Computed values

## WSTe (F-43m), in the SnSTe lattice
mBEEF results
computed band gap: 0.00 eV

## Pb3GeO5 (P21), Bi on Pb's site, site 2a at 0.48 0.25 0.05, in the growth that favours it most
r2SCAN with HSE06 band edges results
formation energy with Fermi level in mid gap: -0.07 eV